Crystal & Space group & Method & Result \\
\hline
TmAl3(BO3)4 & R32 & DFT-r2SCAN & C11 430 GPa; C12 212 GPa; C13 97.8 GPa; C33 285 GPa; C44 75.9 GPa; C14 25.8 GPa \\
CoRhSe$_4$ & P2/m & r2SCAN+rVV10 & C46 -8.4 GPa \\
LaPt4In6 & I-42m & DFT-r2SCAN & C11 194 GPa; C12 58.0 GPa; C13 63.1 GPa; C33 206 GPa; C44 49.4 GPa; C66 39.9 GPa \\
Li6Zn3(BO3)4 & P-1 & DFT-r2SCAN & C11 202 GPa; C12 56.4 GPa; C13 71.5 GPa; C22 108 GPa; C23 77.5 GPa; C33 136 GPa \\